Fr2Ga2O7Sb2 (P-3m1, no. 164); DFT-r2SCAN; conduction-band effective mass: 0.95 m₀
GeS2 (I-42d), Co on Ge's site; r²SCAN with HSE06 band edges; PL FWHM (300 K, electron capture, initial charge 0): 0.37 eV
K4MnMo4O15 (P-3, no. 147); r²SCAN+U shifted to the HSE06 gap; n_∞: 1.91; high-frequency relative permittivity: 3.65; real refractive index (589 nm): 1.96; Δn (long-wavelength limit): 0.042; refractive-index anisotropy at 589 nm: 0.054; constringence: 26
Cu2Ga2In (P63/mmc, no. 194); DFT-r2SCAN; color coordinate L*: 90; colour parameter a*: -2; b* value: -1; CIE 1976 a,b chroma: 3
lead zirconate (P4mm, no. 99); r²SCAN + spin-orbit coupling; energy separation of the spin-split valence bands: 10 meV; α (VB spin splitting): 0.32 eV Å; conduction-band spin splitting: 36 meV; spin-splitting coefficient α_CB: 0.57 eV Å
elpasolite Cl6Cs2NaPu; r²SCAN+U; VBM-referenced center of mass of the occupied Cl 3p partial DOS: -2.73 eV
largely disordered LaTl on amorphous Al2O3; DFT-r2SCAN (remark: a learned potential made the glass; this method failed its lab check); metal gate effective work function: 2.955 eV
Ba2GeNZn (P21/m, no. 11); r²SCAN+rVV10; electronic DOS at the Fermi energy: 0.37 per eV per atom